Crystal, Space group, Theory, Result
Sr2Pd3AgGe4, P-4m2, r²SCAN, interband ε2 (3 eV) 3.8; interband ε2 (5 eV) 6.8
W3Mo, Immm, r²SCAN, interband ε2 (0.5 eV) 21; interband ε2 (0.75 eV) 27; interband ε2 (1 eV) 20; interband ε2 (1.25 eV) 18; interband ε2 (1.5 eV) 19; interband ε2 (2 eV) 26
TiWRh6, P-6m2, r²SCAN, interband ε2 (3 eV) 36; interband ε2 (5 eV) 9.1
Zr5Mn, Cmmm, r²SCAN, interband ε2 (3 eV) 20; interband ε2 (5 eV) 8.6